MoAs2 in C2/m by DFT-PBEsol → conventional cell volume (Z = 4) 198.7 Å³